First-principles data

Al2Pt8Si in #12 by DFT-r2SCAN => bulk resistivity times mean free path along the axis where the product is largest 30.7 ×10⁻¹⁶ Ω m²